Calculated properties

PBEsol+DMFT run on Ni1 Sb2 Sn1(11-20) in P3m1, t_film = 4.1 Å finished: electronic heat capacity coefficient γ = 7.852 mJ/(mol K²)
PBEsol+DMFT run on Ca1 Co1 Ge2 Ni1 in I-4m2, -3% biaxial strain parallel to (001) finished: electronic heat capacity coefficient γ = 12.095 mJ/(mol K²)
r2SCAN+rVV10 run on a-GeAsSe (atomic ratio Ge:As:Se = 35:28:37) (remark: a learned potential made the glass) finished: vibrational entropy at 300 K = 4.64 k_B per atom, zero-point energy = 28.0 meV/atom
r²SCAN run on Cu4 Mg1 Zn3 in P4/mmm finished: energy above hull = 42 meV/atom, cohesive energy = 2.81 eV/atom, states at Fermi level = 0.25 per eV per atom, unenhanced Sommerfeld coefficient = 4.64 mJ/(mol K²), density = 7.57 g/cm³
r²SCAN run on NiAs-type cobalt monoantimonide (CoSb) finished: vibrational entropy (50 K) = 5.6 J/(mol K), vibrational entropy (100 K) = 21.4 J/(mol K), vibrational entropy (200 K) = 48.4 J/(mol K), vibrational entropy (298 K) = 66.8 J/(mol K), vibrational entropy (600 K) = 100.6 J/(mol K), vibrational entropy (1000 K) = 125.8 J/(mol K) [observed: standard entropy 70.7 J/(mol K) (hexagonal, 298 K)]
PBEsol+DMFT run on Co2 Pd1 Si2 in P4/mbm finished: electronic heat capacity coefficient γ = 8.590 mJ/(mol K²)
r2SCAN+rVV10 run on La1 Sb3 Ti1 in Pbcm finished: energy above hull = 6 meV/atom, cohesive energy = 4.39 eV/atom, states at Fermi level = 0.42 per eV per atom, unenhanced Sommerfeld coefficient = 4.90 mJ/(mol K²), density = 6.90 g/cm³, formation energy with spin-orbit coupling = -0.888 eV/atom
r²SCAN run on luzonite Cu3AsS4 finished: isochoric heat capacity (50 K) = 53.6 J/(mol K), isochoric heat capacity (100 K) = 110.4 J/(mol K), isochoric heat capacity (200 K) = 164.8 J/(mol K), isochoric heat capacity (298 K) = 182.4 J/(mol K), isochoric heat capacity (600 K) = 195.2 J/(mol K), isochoric heat capacity (1000 K) = 197.6 J/(mol K) [observed: Cu3AsS4 (phase not stated): heat capacity 201 J/(mol K) (298 K)]
r²SCAN run on Ag1 La2 Mg4 Pd1 in Amm2 finished: energy above hull = 2 meV/atom, cohesive energy = 3.10 eV/atom, states at Fermi level = 0.50 per eV per atom, unenhanced Sommerfeld coefficient = 9.52 mJ/(mol K²), density = 4.98 g/cm³
r2SCAN+rVV10 run on La1 Se3 Y2 in Immm finished: energy above hull = 18 meV/atom, cohesive energy = 5.61 eV/atom, states at Fermi level = 0.52 per eV per atom, unenhanced Sommerfeld coefficient = 7.38 mJ/(mol K²), density = 6.10 g/cm³
r²SCAN run on Au4 Pd1 Ti1 in P21/m finished: energy above hull = 73 meV/atom, cohesive energy = 4.00 eV/atom, states at Fermi level = 0.51 per eV per atom, unenhanced Sommerfeld coefficient = 7.26 mJ/(mol K²), density = 15.59 g/cm³, formation energy with spin-orbit coupling = -0.273 eV/atom
r²SCAN run on Ag1 Al6 Cu5 in P2/m finished: energy above hull = 84 meV/atom, cohesive energy = 3.79 eV/atom, states at Fermi level = 0.23 per eV per atom, unenhanced Sommerfeld coefficient = 6.4 mJ/(mol K²), density = 5.99 g/cm³
r2SCAN+rVV10 run on potassium hexachloroniobate(IV) (K2NbCl6) in P4/mnc finished: vibrational entropy (50 K) = 62.1 J/(mol K), vibrational entropy (100 K) = 148.5 J/(mol K), vibrational entropy (200 K) = 272.7 J/(mol K), vibrational entropy (298 K) = 355.5 J/(mol K), vibrational entropy (600 K) = 507.6 J/(mol K), vibrational entropy (1000 K) = 621.0 J/(mol K)
r2SCAN+rVV10 run on BiSnSe3 in P21/m finished: energy above hull = 68 meV/atom, cohesive energy = 3.20 eV/atom, states at Fermi level = 0.32 per eV per atom, unenhanced Sommerfeld coefficient = 3.80 mJ/(mol K²), density = 6.56 g/cm³, formation energy with spin-orbit coupling = -0.330 eV/atom
r²SCAN run on Si2 Sn1 Sr2 in Cmmm finished: energy above hull = 53 meV/atom, cohesive energy = 3.76 eV/atom, states at Fermi level = 0.30 per eV per atom, unenhanced Sommerfeld coefficient = 3.55 mJ/(mol K²), density = 4.30 g/cm³, formation energy with spin-orbit coupling = -0.520 eV/atom
r²SCAN run on Co3 Fe3 Si2 in R3m finished: heat capacity at constant pressure at 300 K = 178.4 J/(mol K), specific heat at 300 K = 0.445 J/(g K), electrons part of heat capacity = 0.8 J/(mol K)
r²SCAN run on B1 Cu1 F5 in C2/c finished: isochoric heat capacity (50 K) = 33.6 J/(mol K), isochoric heat capacity (100 K) = 65.1 J/(mol K), isochoric heat capacity (200 K) = 102.9 J/(mol K), isochoric heat capacity (298 K) = 125.3 J/(mol K), isochoric heat capacity (600 K) = 156.1 J/(mol K), isochoric heat capacity (1000 K) = 167.3 J/(mol K)
PBEsol+DMFT run on Mo1 Nb5 in Cmmm finished: electronic heat capacity coefficient γ = 17.904 mJ/(mol K²)
r²SCAN run on La2Au4Ge3Bi in P-4m2 finished: energy above hull = 55 meV/atom, cohesive energy = 4.13 eV/atom, states at Fermi level = 0.34 per eV per atom, unenhanced Sommerfeld coefficient = 8.1 mJ/(mol K²), density = 10.94 g/cm³, formation energy with spin-orbit coupling = -0.590 eV/atom
r2SCAN+U, harmonic, at constant volume run on Cd3MnO4 in Pmn21 finished: harmonic heat capacity at 298 K by r2SCAN+U = 169.6 J/(mol K)
r²SCAN run on Mg1 Pd8 Sn2 in Immm finished: energy above hull = 38 meV/atom, cohesive energy = 4.22 eV/atom, states at Fermi level = 0.32 per eV per atom, unenhanced Sommerfeld coefficient = 8.4 mJ/(mol K²), density = 10.19 g/cm³, formation energy with spin-orbit coupling = -0.483 eV/atom
r²SCAN run on TiSn9O20 in C2/m finished: vibrational entropy (50 K) = 24 J/(mol K), vibrational entropy (100 K) = 111 J/(mol K), vibrational entropy (200 K) = 327 J/(mol K), vibrational entropy (298 K) = 525 J/(mol K), vibrational entropy (600 K) = 963 J/(mol K), vibrational entropy (1000 K) = 1326 J/(mol K)
PBEsol+DMFT run on Mg1 Ru2 Sn2(100) in P4/mbm, t_film = 3.7 Å finished: electronic heat capacity coefficient γ = 12.615 mJ/(mol K²)
r2SCAN+rVV10 run on La3 Rb4 S8 Y1 in R-3m finished: isochoric heat capacity (50 K) = 139 J/(mol K), isochoric heat capacity (100 K) = 270 J/(mol K), isochoric heat capacity (200 K) = 357 J/(mol K), isochoric heat capacity (298 K) = 379 J/(mol K), isochoric heat capacity (600 K) = 394 J/(mol K), isochoric heat capacity (1000 K) = 397 J/(mol K)
r²SCAN run on Co1 Ni1 in Pmmn finished: energy above hull = 35 meV/atom, cohesive energy = 4.68 eV/atom, states at Fermi level = 0.91 per eV per atom, unenhanced Sommerfeld coefficient = 4.26 mJ/(mol K²), density = 9.22 g/cm³
r²SCAN run on Al1 O2 Pt1 in P63/mmc finished: energy above hull = 0.0 meV/atom, cohesive energy = 5.94 eV/atom, states at Fermi level = 0.12 per eV per atom, unenhanced Sommerfeld coefficient = 1.16 mJ/(mol K²), density = 10.17 g/cm³, formation energy with spin-orbit coupling = -2.195 eV/atom
r²SCAN run on N6 Sc1 Ti4 in Cmcm finished: energy above hull = 5 meV/atom, cohesive energy = 6.52 eV/atom, states at Fermi level = 0.15 per eV per atom, unenhanced Sommerfeld coefficient = 4.0 mJ/(mol K²), density = 4.80 g/cm³
PET-OMAD-S (machine-learned potential) run on K1 Li1 Te1 in P63/mmc finished: lowest optical phonon at the zone centre (negative if imaginary) = 52.49 cm⁻¹, mean linear thermal expansion coefficient at 300 K = 40.64 10⁻⁶/K, thermal expansion coefficient across the c axis at 300 K = 27.72 10⁻⁶/K, thermal expansion coefficient along the c axis at 300 K = 66.47 10⁻⁶/K, mean Grüneisen parameter at 300 K = 1.478, heat capacity at constant pressure at 300 K = 74.04 J/(mol K)
r²SCAN run on Au4 Ga3 in I4/mmm finished: energy above hull = 59 meV/atom, cohesive energy = 3.31 eV/atom, states at Fermi level = 0.21 per eV per atom, unenhanced Sommerfeld coefficient = 3.50 mJ/(mol K²), density = 13.63 g/cm³, formation energy with spin-orbit coupling = -0.145 eV/atom
ab initio molecular dynamics (r2SCAN, at a learned potential's melting point) run on Nd1 Zn11 in I41/amd finished: heat of fusion by ab initio dynamics = 178 kJ/mol, change of volume on melting = 7.7 %, volume of the crystal at the calculated melting point, by ab initio dynamics = 16.72 Å³ per atom, density of the melt at the calculated melting point, by ab initio dynamics = 6.63 g/cm³, mean diffusion coefficient of the melt's atoms at the calculated melting point, by ab initio dynamics = 1.7 10⁻⁵ cm²/s, density of states at the Fermi level of the melt at the calculated melting point, by ab initio dynamics = 0.33 per eV and atom
r²SCAN run on Mn1 Pd2 in C2/m finished: energy above hull = 20 meV/atom, cohesive energy = 4.24 eV/atom, states at Fermi level = 0.35 per eV per atom, unenhanced Sommerfeld coefficient = 2.43 mJ/(mol K²), density = 9.96 g/cm³
r²SCAN run on Sc5Ru6Si in Immm finished: energy above hull = 19 meV/atom, cohesive energy = 5.82 eV/atom, states at Fermi level = 0.52 per eV per atom, unenhanced Sommerfeld coefficient = 14.8 mJ/(mol K²), density = 7.66 g/cm³